Computed values

PET-MAD-S 1.6 (machine-learned potential) predicts that Ti$_{2}$W$_{2}$C$_{3}$ [C2/m] has a shear modulus (Hill average) of 123.7 GPa, a Young's modulus (Hill average) of 316.7 GPa, a Poisson's ratio (Hill average) of 0.280, a longitudinal speed of sound in a polycrystal of 6.188 km/s, a transverse speed of sound in a polycrystal of 3.422 km/s and an elastic Debye temperature of 507.1 K.